Computed values

Q: What does PBE+D3(BJ) give for H2LiN [P-421m]?
A: The unit cell volume is 55.74 Å³, the number of formula units Z is 2 and the volume per atom is 6.967 Å³.

Task: estimate the SevenNet-l3i5 (machine-learned potential) result for the indium aluminum arsenide InAl3As4 [P3m1].
Answer: cell volume 200.8 Å³ and number of formula units Z 1

Q: What does GGA-PBE give for the zirconium antimonide ZrSb [P63/mmc]?
A: The unit cell volume is 102.2 Å³ and the number of formula units Z is 2.

Q: What does r²SCAN+D3(BJ) give for AgAsO4Zn [Cmcm]?
A: The volume of the unit cell is 335.0 Å³ and the number of formula units Z is 4.

Q: What does r²SCAN+D4 give for the titanium niobium chloride TiNbCl [P4/nmm]?
A: The cell volume V is 109.3 Å³ and the number of atoms in the cell is 6.

Task: estimate the r²SCAN result for the strontium selenide SrSe2 [I4/mmm].
Answer: cell volume 180.0 Å³ and number of formula units Z 2

Task: estimate the r²SCAN result for elpasolite cesium sodium yttrium fluoride.
Answer: volume of the conventional unit cell 732.2 Å³, number of formula units Z 4 and volume per atom 18.31 Å³

Q: What does SevenNet-0 (machine-learned potential) give for CoRh2Al3 [P-3m1]?
A: The cell volume V is 78.12 Å³ and the number of formula units Z is 1.

Task: estimate the HISS result for the yttrium manganese gallium carbide YMn2Ga2C [P4/mmm].
Answer: unit cell volume 93.75 Å³ and number of atoms in the cell 6

Q: What does HSE give for FeCo4Pt6Cu [Pmm2] (remark: doubtful: the cell isn't fully relaxed)?
A: The volume of the conventional unit cell (12 atoms) is 168.9 Å³.

Q: What does WC give for the magnesium mercury zinc sulfide MgHg2ZnS4 [R3m]?
A: The unit-cell volume (hexagonal axes) is 551.4 Å³ and the number of formula units Z is 3.

Q: What does r²SCAN give for IrNiPdRuYZn [Pm]?
A: The volume of the unit cell is 99.00 Å³ and the number of atoms in the cell is 6.

Q: What does HSE give for the palladium aluminum titanium oxide PdAl16Ti7O40 [Pmm2]?
A: The unit cell volume is 649.0 Å³ and the number of atoms in the cell is 64.

Task: estimate the r²SCAN result for Sr2NbMoO6 [P4/mcc].
Answer: volume of the conventional unit cell 259.0 Å³, number of formula units Z 2 and volume per atom 12.95 Å³

Task: estimate the HSE result for the strontium gallium tin silicide Sr3Ga2SnSi [Imm2].
Answer: conventional cell volume 407.7 Å³ and number of atoms in the cell 14

Task: estimate the GGA-PBE result for KTaO3 [R-3].
Answer: unit-cell volume (hexagonal axes) 473.2 Å³ and number of atoms in the cell 30

Task: estimate the GGA-PBEsol result for STeW [F-43m].
Answer: conventional cell volume 1047 Å³ and number of formula units Z 16

Q: What does GGA-PBE give for the uranium iridium antimonide U5IrSb3 [P63/mcm]?
A: The unit cell volume is 445.7 Å³ and the number of formula units Z is 2.

Task: estimate the r²SCAN+rVV10 result for the thallium copper zinc sulfide TlCuZnS2 [I-4m2].
Answer: unit cell volume 197.4 Å³ and number of formula units Z 2

Q: What does r²SCAN give for Cs3O2S2Ta [Imm2]?
A: The unit-cell volume is 567.1 Å³, the number of formula units Z is 2 and the volume per atom is 35.44 Å³.

Q: What does r²SCAN+rVV10 give for caesium graphite [P6/mmm]?
A: The unit-cell volume is 127.2 Å³ and the number of atoms in the cell is 9.

Q: What does r²SCAN give for the sodium silver lutetium fluoride NaAg2LuF8 [I422]?
A: The unit cell volume is 318.0 Å³ and the number of atoms in the cell is 24.

Q: What does HSE give for MgPb2S2Se [P3m1]?
A: The conventional cell volume (Z = 1) is 146.9 Å³.

Q: What does rVV10 give for C16H12N8O2 [P-1]?
A: The unit cell volume is 362.6 Å³ and the number of atoms in the cell is 38.